First-principles data

r²SCAN gives Zr2NbRu5B2 [P4/mbm] a mean interband ε2 from 800 to 2500 nm of 16.

r²SCAN gives cubic BaCu$_{3}$P$_{3}$ [Pm$\bar{3}$n, cubic] a mean interband ε2 from 800 to 2500 nm of 32.